DFT results

MoCrC2S2 (space group P2/m, monoclinic) was studied in DFT (PBEsol), where its cell volume V equals 77.51 Å³ and its number of formula units Z equals 1.
Ba10MgCd (space group I4/mmm, tetragonal) was studied in DFT (r2SCAN), where its cell volume V equals 1385 Å³, its number of formula units Z equals 2 and its volume per atom equals 57.72 Å³.
Within DFT (PBEsol), Cu2La2Sb2N (space group I4/mmm) is found to have a cell volume V (14 atoms) of 303.1 Å³.
Within DFT (PBEsol), KNbS3 (space group R3m, rhombohedral) is found to have a cell volume V (hexagonal axes) of 342.9 Å³ and a number of formula units Z of 3.
Within GAM, Ta5Mo2 (space group R-3m, rhombohedral) is found to have a cell volume V (hexagonal axes, Z = 3) of 367.0 Å³.
FeCoNi3Pt3 (space group C2/m) was studied in HISS, where its cell volume V (Z = 2) equals 217.5 Å³ and its volume per atom equals 13.59 Å³.
Within DFT (r2SCAN), potassium metagermanate (K2GeO3) (space group Cmc21, orthorhombic) is found to have a cell volume V (Z = 4) of 433.7 Å³.
NbSiAs (space group P4/nmm, tetragonal) was studied in PET-OMat-S (machine-learned potential), where its cell volume V equals 98.58 Å³ and its number of atoms in the cell equals 6.
Within r2SCAN+D4, YGG (YGG) is found to have a cell volume V (Z = 8) of 1838 Å³.
Within DFT (r2SCAN), KTl2CrF6 (space group Fm-3m) is found to have a cell volume V of 680.8 Å³, a number of formula units Z of 4 and a volume per atom of 17.02 Å³.
TiNiGeSi (space group Pmn21, orthorhombic) was studied in MACE-MPA-0 (machine-learned potential), where its cell volume V equals 109.2 Å³ and its number of formula units Z equals 2.
Within vdW-DF-cx, ordered Sn0.5Ge0.5 (space group F-43m, cubic) is found to have a cell volume V of 236.9 Å³, a number of atoms in the cell of 8 and a volume per atom of 29.61 Å³.
Within r2SCAN+rVV10, LiCu3Se3 (space group Pmmn, orthorhombic) is found to have a cell volume V of 260.5 Å³ and a number of atoms in the cell of 14.
Ni3Mo2Al (space group P4/mmm, tetragonal) was studied in DFT (PBEsol), where its cell volume V equals 74.12 Å³ and its number of formula units Z equals 1.
Within PBEsol+D3(BJ), ordered Mg0.75Hg0.25S0.5Se0.25Te0.25 (space group Cm, monoclinic) is found to have a cell volume V of 416.2 Å³ and a number of atoms in the cell of 16.
Within DFT (r2SCAN), C54 titanium disilicide is found to have a cell volume V (24 atoms) of 335.2 Å³.
NaYRuH6 (space group F-43m, cubic) was studied in r2SCAN+SOC, where its cell volume V (Z = 4) equals 342.1 Å³.
Within PET-OMat-S (machine-learned potential), SnSi7C8 (space group R3m) is found to have a cell volume V (hexagonal axes, 48 atoms) of 536.1 Å³.
Sr2ScNbO6 (space group P21/c, monoclinic) was studied in r2SCAN+rVV10, where its cell volume V (20 atoms) equals 259.8 Å³.
Within hybrid DFT (HSE06), ordered In0.5Sc0.5BN2 (space group I-42m, tetragonal) is found to have a cell volume V of 154.5 Å³, a number of atoms in the cell of 16 and a volume per atom of 9.658 Å³.
Ra5ScO6 (space group C2/m, monoclinic) was studied in DFT (r2SCAN), where its cell volume V (Z = 2) equals 491.3 Å³.
Within DFT (r2SCAN), Ca3(PO4)2 (space group Amm2) is found to have a cell volume V of 350.7 Å³ and a number of atoms in the cell of 26.
Within optPBE-vdW, Mg2Ag2Ga2Se3S3 (space group P1, triclinic) is found to have a cell volume V of 293.9 Å³ and a number of formula units Z of 1.
Ru4Pb3Si (space group R3, rhombohedral) was studied in PET-MAD-S 1.6 (machine-learned potential), where its cell volume V (hexagonal axes) equals 426.3 Å³ and its number of formula units Z equals 3.
nantokite (copper monochloride) was studied in DFT (LDA), where its cell volume V (8 atoms) equals 140.8 Å³.
Al8N5P3 (space group P3m1, trigonal) was studied in DFT (PBE), where its cell volume V equals 222.4 Å³ and its number of atoms in the cell equals 16.
YRhZn (space group Cmcm, orthorhombic) was studied in r2SCAN+SOC, where its cell volume V (12 atoms) equals 225.1 Å³.
AgCu(BF4)2 (space group P-3m1) was studied in DFT (r2SCAN), where its cell volume V equals 158.4 Å³ and its number of formula units Z equals 1.
Within DFT (PBEsol), Cu2HgSnO4 (space group I-42m, tetragonal) is found to have a cell volume V of 219.2 Å³, a number of formula units Z of 2 and a volume per atom of 13.70 Å³.
Within PET-OMat-S (machine-learned potential), FeSi-type ruthenium monosilicide is found to have a cell volume V of 106.0 Å³ and a number of formula units Z of 4.
Na2CeCuCl8 (space group P-1, triclinic) was studied in r2SCAN+rVV10, where its cell volume V equals 301.9 Å³, its number of atoms in the cell equals 12 and its volume per atom equals 25.16 Å³.
Within r2SCAN+SOC, NbPd3 (space group P63/mmc) is found to have a cell volume V (8 atoms) of 122.4 Å³.